| Compound | Space group | System | Theory | Remark | Result |
|---|---|---|---|---|---|
| Y-Ru-Ir compound YRuIr | Imma | (001)-plane biaxial strain: +3%, cell clamped out of plane | OFR2 | - | N(E) within ~0.2 eV of EF 1.027 states/eV per atom |
| EuYbI4 | P2/m | - | r²SCAN+rVV10 | - | magnetization 0.33 T |
| InF (indium monofluoride) | P4/nmm | - | HSE06 + SOC | - | Seebeck coefficient at zero doping and 300 K with 1/τ(E) ∝ DOS(E) -6 μV/K; Seebeck coefficient at zero doping and 600 K with 1/τ(E) ∝ DOS(E) -12 μV/K; Seebeck coefficient at zero doping and 900 K with 1/τ(E) ∝ DOS(E) -18 μV/K |
| Ag2GaSn | P4/mmm | - | r2SCAN | - | hyperbolic spectral bandwidth Δ(ħω) 0.00 eV; mean interband ε″ (800–2500 nm) 19 |
| P6322 Ni3N(0001) on Pm-3m ScF3(110) | - | - | r²SCAN+rVV10 | - | minimum distance across the interface d_min 1.94 Å; interfacial dipole shift -1.68 eV |
| CsCl-type GaRu | - | - | PET-OMAD-S (machine-learned potential) | without LO-TO splitting | maximum zone-center phonon frequency (no LO-TO splitting) 221 cm⁻¹ |
| Ti4Ga3Al | Pmmm | - | r2SCAN | - | plasma frequency 4.9 eV; rms electron speed at EF 0.47 ×10⁶ m/s; N(EF) for both spins 0.64 per eV per atom; electron–phonon mass-enhancement parameter λ 0.34; transport electron-phonon coupling constant 0.37; energy below which phonons contribute 50% of the transport coupling constant λtr 22 meV |
| LiVO(PO4)·2H2O | Cmce | - | HSE06 | - | max abs(m) in V atomic spheres 0.71 μ_B; max abs(m) in O atomic spheres 0.11 μ_B |
| Pt-Co-Ni-Al compound Pt₂CoNiAl₆ | Pm | biaxially strained by +1.5% in the (001) plane | r2SCAN | - | maximum first-shell bond length around platinum 2.942 Å; strain perpendicular to the (001) plane -1.094 % |
| InY2AlN4 | I-4 | - | PBEsol | - | Hill-averaged shear modulus GH 38.03 GPa; Hill-averaged Young's modulus 104.4 GPa; stiffness matrix element C11 175.2 GPa; stiffness matrix element C12 119.0 GPa; stiffness matrix element C13 125.6 GPa |
| strontium palladium tin phosphide (Sr₂Pd₆SnP) | R3̄m | - | r2SCAN | - | electronic density of states N(EF) with SO coupling 0.44 per eV per atom |
| potassium terbium niobium oxide (K₂TbNb₅O₁₅) | P4/mbm | (001) slab | r2SCAN | perhaps lowered by a distortion | E_surf 0.97 J m⁻² |
| ordered Mg₀.₇₅Zn₀.₂₅Te | P4̄3m | T/K = 300 | r²SCAN+rVV10 | - | cubic force at classical thermal amplitudes (% of harmonic) 22; 100 × τ_4ph⁻¹/τ_total⁻¹ for heat-carrying modes 19; wave-like tunneling share of κL in percent 1 |
| ordered PbS₀.₈Te₀.₂ | R3̄m | biaxially strained by -2% in the (112̄0) plane | r2SCAN | - | theoretical Eg (direct) 0.613 eV |
| In₀.₀₆₂₅Ga₀.₉₃₇₅N/In₀.₃₇₅Al₀.₆₂₅N heterojunction (substrate: In₀.₃₇₅Al₀.₆₂₅N(0001)) | - | - | HSE06 + SOC | - | theoretical band gap of In₀.₀₆₂₅Ga₀.₉₃₇₅N 2.731 eV; theoretical band gap of In₀.₃₇₅Al₀.₆₂₅N 2.849 eV |
| Hf₃Pb₄TeO₁₃ | R3m | - | HSE06 | - | theoretical E_gap 2.51 eV |
| scandium zirconium indium nitride (Sc₂ZrInN) | P4/mmm | - | r2SCAN | - | ε″ (interband, 3 eV) 15; ε″ (interband, 5 eV) 6.6 |
| X2-Sc2SiO5 | C2/c | holes | r²SCAN + SOC | - | thermoelectric power at 600 K and a carrier density of 1e+18 cm⁻³ 777 μV/K; thermoelectric power at 600 K and a carrier density of 1e+19 cm⁻³ 578 μV/K; thermoelectric power at 600 K and a carrier density of 1e+20 cm⁻³ 380 μV/K; thermoelectric power at 600 K and a carrier density of 1e+21 cm⁻³ 178 μV/K |
| Ti-Os-Zn compound Ti₃Os₂Zn | P4/mmm | - | r2SCAN | - | mass per unit volume 11.04 g/cm3; decomposition energy ΔEd (compound minus competing phases) 1 meV atom⁻¹; E_coh 5.92 eV/atom; D(EF) 0.17 per eV per atom |
| C₁₂H₁₆Cu₂N₈ | Fdd2 | - | r²SCAN+rVV10 | - | Cu 3d PDOS per atom integrated over occupied states 9.6; occupied Cu 3d band center relative to the valence band maximum -0.91 eV; C 2p PDOS per atom integrated over occupied states 2.7; occupied C 2p band center relative to the valence band maximum -5.78 eV; N 2p PDOS per atom integrated over occupied states 3.2; occupied N 2p band center relative to the valence band maximum -5.29 eV |
| hexagonal Zr(0001) deposited on orthorhombic SiS₂(100) | - | - | r²SCAN+rVV10 | this method failed a lab check: work of separation | W_sep 2.34 J m⁻² |
| Hf-Zn-In compound Hf₄Zn₃In | Pmmm | - | r2SCAN | - | electronic density of states N(EF) with SO coupling 0.65 per eV per atom |
| Ni₂MgSbO₆ | R3 | - | r²SCAN+U | - | C15 37.9 GPa |
| Sc-Hf-Ni compound ScHf₂Ni₂ | P4/mbm | - | r2SCAN | - | plasma energy ħω_p 2.67 eV; root-mean-square Fermi velocity 2.34 ×10⁵ m/s; figure of merit ρ0λ 17.4 ×10⁻¹⁶ Ω m²; lowest free-carrier plasma energy 2.61 eV; maximum Drude plasma frequency 2.78 eV; best-axis ρλ 15.6 ×10⁻¹⁶ Ω m² |
| BeMgGe₂As₄ | I4̄ | - | B3LYP | - | theoretical E_gap 1.50 eV |
| C₇H₁₉CoN₁₂ | P1̄ | - | r²SCAN+rVV10 | - | electron effective mass for density of states calculations 13 m_0; effective density of states at the conduction band edge at room temperature 1.1e+21 cm⁻³; spacing of the two lowest CBs 0.00 eV; density of states effective mass of holes 14 m_0; effective density of states in the valence band at room temperature 1.3e+21 cm⁻³; E(VB) − E(VB−1) 0.04 eV |
| Hf-Pd-Au-Ga compound HfPdAuGa | F4̄3m | - | PBEsol | - | average volume per atom 16.7 Å3/atom |
| Ni₆BSn₂ | Fm3̄m | - | r²SCAN+rVV10 | - | average volume per atom 11.8 Å3/atom |
| Sr₂CN₂Cl₂ | C2/m | T/K = 300 | r2SCAN | - | lattice thermal conductivity (κl) along [100] 4.7 W m-1 K-1; κL along b 4.5 W m-1 K-1; κL,c 3.6 W m-1 K-1 |
| Zr-Ru-Ir compound Zr₃RuIr₂ | Cmmm | - | r2SCAN | - | Zr 4d PDOS per atom integrated over occupied states 2.9; occupied Zr 4d band center relative to the Fermi level -3.37 eV; Ru 4d PDOS per atom integrated over occupied states 7.4; occupied Ru 4d band center relative to the Fermi level -2.89 eV; Ir 5d PDOS per atom integrated over occupied states 8.0; occupied Ir 5d band center relative to the Fermi level -3.62 eV |
| KHC2O4 | P21/c | - | r²SCAN+rVV10 | - | centroid of the K-projected phonon DOS 129 cm⁻¹; centroid of the H-projected phonon DOS 1553 cm⁻¹; centroid of the C-projected phonon DOS 961 cm⁻¹; centroid of the O-projected phonon DOS 497 cm⁻¹ |
| PdSe₂F | C222₁ | +3% uniaxial deformation along [100], cell otherwise fixed | r2SCAN | - | ⟨dNN⟩ 2.230 Å; shortest Se–X distance (X in the first shell) 2.265 Å; maximum first-shell bond length around selenium 2.833 Å |